DFT results

MS2 run on alpha-V2C finished: cell volume (12 atoms) = 128.8 Å³
HISS run on L12 MnNi3 finished: cell volume = 46.41 Å³, number of atoms in the cell = 4
DFT (r2SCAN) run on europium zirconium niobium oxide Eu2ZrNb2O10 in No. 15 finished: cell volume = 1500 Å³, number of atoms in the cell = 120, volume per atom = 12.50 Å³
r²SCAN+rVV10 run on Cd2Sb2AsCl in C2/c finished: cell volume = 695.3 Å³, number of atoms in the cell = 24
DFT (r2SCAN) run on yttrium carbide Y5C in No. 194 finished: cell volume = 341.0 Å³, number of atoms in the cell = 12
DFT (r2SCAN) run on HfNbAl4 intermetallic in No. 216 finished: cell volume (24 atoms) = 393.8 Å³, volume per atom = 16.41 Å³
hybrid DFT (HSE06) run on Ge2 Hf1 Ni4 Si2 Zr2 in No. 71 finished: cell volume (22 atoms) = 316.5 Å³
MACE-MPA-0+D3(BJ) (machine-learned potential) run on Al2 Ga2 O8 Si1 in No. 8 finished: cell volume (26 atoms) = 263.7 Å³, volume per atom = 10.14 Å³
DFT (PBEsol) run on B1 RbF finished: cell volume = 176.5 Å³, number of atoms in the cell = 8
PET-OMat-S (machine-learned potential) run on Cd1 Hg1 S1 Se1 in No. 46 finished: cell volume = 909.3 Å³, number of atoms in the cell = 32
r²SCAN+rVV10 run on lutetium silver selenide Lu5AgSe8 in No. 2 finished: cell volume (Z = 1) = 357.0 Å³, volume per atom = 25.50 Å³
DFT (r2SCAN) run on lithium magnesium tantalum oxide Li3Mg2TaO6 in No. 12 finished: cell volume = 225.4 Å³, number of formula units Z = 2
DFT (r2SCAN) run on Hf2SeS in P-6m2 finished: cell volume = 72.80 Å³, number of formula units Z = 1
r²SCAN+U run on C2 Cr1 K1 O6 in No. 148 finished: cell volume (hexagonal axes) = 359.4 Å³, number of formula units Z = 3
PET-MAD-S 1.6 (machine-learned potential) run on Sr2Au2Sn in C2/m finished: cell volume (10 atoms) = 274.2 Å³, volume per atom = 27.42 Å³
EAM (force field) run on TiCu intermetallic in No. 187 (remark: doubtful: it relaxed to a cell whose proportions differ from the given one's by over 8%) finished: cell volume = 30.13 Å³, number of atoms in the cell = 2
AM05 run on Mg2 S1 Te1 in No. 160 finished: cell volume (hexagonal axes) = 334.3 Å³, number of formula units Z = 3
DFT (r2SCAN) run on Ag3 S4 Sb1 in No. 9 finished: cell volume = 734.7 Å³, number of formula units Z = 4, volume per atom = 22.96 Å³
r²SCAN+D4 run on Heusler Ni2VGa finished: cell volume (Z = 4) = 187.5 Å³, volume per atom = 11.72 Å³
DFT (PBE) run on rutile MoO2 in P42/mnm finished: cell volume = 69.66 Å³, number of formula units Z = 2
DFT (PBE) run on magnesium tin antimonide MgSnSb2 in No. 160 finished: cell volume (hexagonal axes, 12 atoms) = 428.2 Å³, volume per atom = 35.68 Å³
Tersoff (force field) run on WZ GaAs finished: cell volume = 90.31 Å³, number of formula units Z = 2, volume per atom = 22.58 Å³
DFT (r2SCAN) run on rubidium potassium osmium oxide RbK2OsO4 in No. 119 finished: cell volume = 295.9 Å³, number of formula units Z = 2
DFT (r2SCAN) run on lanthanum zinc germanide La3Zn3Ge in No. 44 finished: cell volume = 364.4 Å³, number of atoms in the cell = 14
DFT (r2SCAN) run on strontium oxide SrO in No. 194 finished: cell volume = 68.80 Å³, number of formula units Z = 2
r²SCAN+D3(BJ) run on potassium cadmium titanium oxide K2CdTiO4 in No. 82 finished: cell volume (Z = 2) = 270.1 Å³
r²SCAN+U run on lithium iron fluoride LiFeF3 in No. 11 finished: cell volume = 111.9 Å³, number of atoms in the cell = 10, volume per atom = 11.19 Å³
DFT (LDA) run on wurtzite CdSe in P63mc finished: cell volume (Z = 2) = 109.8 Å³
hybrid DFT (HSE06) run on cesium cadmium iodide CsCdI3 in No. 22 finished: cell volume = 2113 Å³, number of atoms in the cell = 40
DFT (r2SCAN) run on 1:2 ordered perovskite Ba3ZnTa2O9 finished: cell volume (15 atoms) = 206.1 Å³
DFT (r2SCAN) run on Sr3Tl intermetallic in No. 123 finished: cell volume (Z = 1) = 179.7 Å³
PET-MAD-S 1.6 (machine-learned potential) run on aluminum chloride AlCl3 in No. 63 finished: cell volume (Z = 12) = 1143 Å³